Simulation summary

According to r2SCAN meta-GGA, Mg<sub>2</sub>HfSnO<sub>6</sub> (space group R3, no. 146) has a Hf–O nearest-neighbor distance of 2.03 Å, a Sn–O nearest-neighbor distance of 2.03 Å and a Mg–O nearest-neighbor distance of 2.04 Å.
At the r2SCAN meta-GGA level, TbOsB<sub>2</sub> (space group Pnma, no. 62) shows a partial DOS of Tb 5d states at E<sub>F</sub> per eV and Tb atom of 0.25, a partial DOS of Os 5d states at E<sub>F</sub> per eV and Os atom of 0.78 and a partial DOS of B 2p states at E<sub>F</sub> per eV and B atom of 0.19.
At the r2SCAN+rVV10 level, C<sub>13</sub>H<sub>21</sub>ClO<sub>4</sub> (space group P-1, no. 2) shows a C 2p orbital occupancy per atom of 2.8, an occupied C 2p band center relative to the valence band maximum of -4.59 eV, a H 1s orbital occupancy per atom of 0.7, an occupied H 1s band center relative to the valence band maximum of -4.74 eV, an O 2p orbital occupancy per atom of 4.6 and an occupied O 2p band center relative to the valence band maximum of -3.60 eV.
At the r2SCAN + SOC level, electrons in BaMo2TeO9 (space group P21) (remark: The electrons are so heavy that they may hop rather than move in bands, which the calculation assumes) shows a thermopower S with 1e+18 carriers/cm³ at 900 K of -819 uV/K, a thermopower S with 1e+19 carriers/cm³ at 900 K of -621 uV/K, a thermopower S with 1e+20 carriers/cm³ at 900 K of -422 uV/K and a thermopower S with 1e+21 carriers/cm³ at 900 K of -219 uV/K.
According to r2SCAN+rVV10, a-La<sub>0.84</sub>Al<sub>0.16</sub>O<sub>1.5</sub> (remark: a learned potential made the glass) has a harmonic specific heat at 100 K of 0.181 kJ/(kg K), a harmonic specific heat at 150 K of 0.253 kJ/(kg K), a harmonic specific heat at 200 K of 0.301 kJ/(kg K), a harmonic specific heat at 250 K of 0.333 kJ/(kg K), a harmonic specific heat at 300 K of 0.356 kJ/(kg K) and a harmonic specific heat at 400 K of 0.383 kJ/(kg K).
At the r2SCAN meta-GGA level, MnAu<sub>5</sub>Zn (space group P4/mmm, no. 123) shows a computed bandgap energy of 0.00 eV.
According to r2SCAN+U, Sr<sub>6</sub>FeRu<sub>2</sub>O<sub>12</sub> (space group C2/m, no. 12) has a d(log moment)/d(log volume) of 0.04 and a bulk modulus (K) of 132 GPa.
At the r2SCAN meta-GGA level, BeAs<sub>2</sub> (space group P2<sub>1</sub>/c, no. 14) shows a √⟨u²⟩ per Cartesian component for Be at 0 K of 0.066 Å and a √⟨u²⟩ per Cartesian component for As at 0 K of 0.039 Å.
According to DFT (PBEsol), copper tantalum selenide (Cu<sub>3</sub>TaSe<sub>4</sub>) (space group P-43m, no. 215) has a softest optical mode frequency at q = 0 (negative if unstable) of 41.03 cm^-1.
According to r2SCAN meta-GGA, Pt2Sc2O7 (space group Fd-3m) has an energy above the hull (EAH) of 0.0 meV/atom, a cohesive energy (E<sub>coh</sub>) of 5.72 eV per atom, a D<sub>calc</sub> of 8.20 g/cm^3 and a heat of formation with spin-orbit effects included of -2.164 eV per atom.
According to r2SCAN meta-GGA, Ba<sub>3</sub>Zn<sub>2</sub>In<sub>3</sub> (space group Cmcm, no. 63) has a L* of 73, a colour parameter a* of 2, a b* (CIELAB color) of -6 and a chroma C* of 6.
According to MS-PBEl, rhombohedral perovskite BiAlO<sub>3</sub> (-0.5% (11-20) biaxial strain) has a computed bandgap energy of 3.12 eV.
According to r2SCAN meta-GGA, Ni<sub>3</sub>InTe<sub>2</sub> (space group I4/mmm, no. 139) has a spin contribution to the total magnetic moment with SOC of 1.01 μB per formula unit.
At the HSE06 hybrid DFT level, LiMn3(HSeO3)6(SeO3)2 (space group R-3) shows a maximum magnitude of the atomic-sphere moment μ(Mn) of 3.33 μB.
At the HSE06 hybrid DFT level, PbVO<sub>2</sub>(SeO<sub>3</sub>)F (space group Pbca, no. 61) shows a computed minimum direct band gap of 4.29 eV.
According to HSE06 hybrid DFT, TiNb<sub>2</sub>Mo<sub>3</sub> (space group Cmm2, no. 35) has a softest optical mode frequency at q = 0 (negative if unstable) of 58.10 cm^-1.
At the phonons at Γ and the response to a field (r2SCAN) level, HfSn<sub>2</sub>O<sub>4</sub> (space group P4<sub>2</sub>/mbc, no. 135) (temperature: 900, bands: hse06, carriers: holes, doping: 19) shows a static dielectric constant ε<sub>s</sub> (AMSET input) of 15.9 and an effective polar optical phonon energy ħω_po of 56 meV.
At the r2SCAN+rVV10 level, the K<sub>2</sub>CuCl<sub>5</sub> (213) surface (space group I4mm, no. 107) (remark: may be polar) shows a surface energy of 0.23 J/m².
According to r2SCAN+rVV10, SnTcBr<sub>6</sub> (space group C2/m, no. 12) has an electron effective mass parallel to the layers of 1.3 m0, a density-of-states mass of conduction electrons of 2.1 m0, a CB effective density of states at 300 K of 7.4e+19 per cm³, an energy separation to the next conduction band of the same spin of 0.07 eV, a hole eff. mass of 0.49 m0 and an in-plane hole mass of 0.33 m0.
According to r2SCAN+U shifted to the HSE06 gap, AcMo(BO3)2 (space group R-3) has a photon energy at which the direct absorption coefficient reaches 1 μm⁻¹ of 4.45 eV, a computed absorption edge offset above E<sub>g</sub> of 0.71 eV, a photon energy at which the direct absorption coefficient reaches 10 μm⁻¹ of 6.17 eV, an absorption coefficient at 589 nm from direct transitions of 0.00 per μm and a photovoltaic efficiency limit of a 0.5 μm film from direct optical transitions of 0.0 %.
According to r2SCAN+rVV10, a-C<sub>0.48</sub>B<sub>0.42</sub>H<sub>0.1</sub> (density 1.727 g/cm³) (remark: a learned potential made the glass; this method failed its lab check; its conductivities tend to be low) has an AF thermal conductivity at 600 K of 1.78 W/m·K.
At the PBEsol+DMFT at 600 K with a fixed double counting level, TiMn (space group Pm-3m) (double counting: fixed, bands: pbesol, kelvin: 600) shows a magnetic-ion character at the poorer band edge in DMFT, set to 0 if gapless or if a wide band determines the gap of 0.00 %.
At the r2SCAN+rVV10 level, C12H9FN2O (space group Cc) shows a C44 of 9.8 GPa, a C55 of 4.3 GPa, a C66 of 9.4 GPa, a C15 of 2.8 GPa, a C25 of 2.4 GPa and a C35 of 2.2 GPa.
According to r2SCAN meta-GGA, BaLaN<sub>4</sub> (space group C2, no. 5) has a mean Bader effective charge Q<sub>B</sub> of Ba of 1.38 e, a mean Bader effective charge Q<sub>B</sub> of La of 1.79 e and a mean Bader effective charge Q<sub>B</sub> of N of -0.79 e.
According to r2SCAN meta-GGA, BaZnAlF<sub>7</sub> (space group P2<sub>1</sub>/c, no. 14) has a C44 of 37.5 GPa, a C55 of 36.2 GPa, a C66 of 21.2 GPa, a C15 of 13.7 GPa, a C25 of 7.7 GPa and a C35 of 4.3 GPa.
At the r2SCAN+U level, barium nickel tungstate (Ba<sub>2</sub>NiWO<sub>6</sub>) (space group Fm-3m, no. 225) (temperature: 600 K) shows a cutoff frequency for 50% of the phonon heat transport of 76 cm^-1 and a cutoff frequency for 90% of the phonon heat transport of 359 cm^-1.
According to HSE06 hybrid DFT, Cu<sub>2</sub>FeGeSe<sub>4</sub> (space group Pmn2<sub>1</sub>, no. 31) (remark: not the ground state) has a net magnetic moment μ of 0.50 μ_B/atom.
According to r2SCAN meta-GGA, Rb3NaBe2F8 (space group P-3m1) has an average volume of rubidium atoms by Bader partitioning of 24.5 Å3, an average volume of sodium atoms by Bader partitioning of 7.8 Å3, an average volume of beryllium atoms by Bader partitioning of 1.3 Å3 and an average volume of fluorine atoms by Bader partitioning of 15.9 Å3.
According to r2SCAN with HSE06 band edges, a substitutional nitrogen impurity at the oxygen site (NO) in Ag<sub>2</sub>Zr(SeO<sub>3</sub>)<sub>2</sub>F<sub>2</sub> (space group Cmce, no. 64) (Wyckoff position 8f (0, 0.24, 0.92), chemical potentials set by the host's decomposition products) has an E<sub>f</sub>(q = -1, E<sub>F</sub> = E<sub>VBM</sub>) of 4.92 eV.
At the r2SCAN+rVV10 level, Rb4Dy3ScSe8 (space group R-3m) shows a V/N of 29.3 Å³/atom.
According to r2SCAN+rVV10, CuRhO<sub>2</sub>(10-11) with a Ba<sub>3</sub>Nb<sub>2</sub>O<sub>8</sub>(01-15) overlayer has an interfacial work of separation of 1.50 J/m², a shortest interatomic distance across the interface of 1.82 Å and an interfacial dipole energy of -0.83 eV.
At the PBEsol+DMFT level, WRu<sub>5</sub> (space group P-62m, no. 189) shows a largest local d moment surviving at long times in the paramagnet of 0.090 μB, a largest unscreened (instantaneous) d-shell local moment of 1.567 μB and a m*/m<sub>band</sub> of 1.154.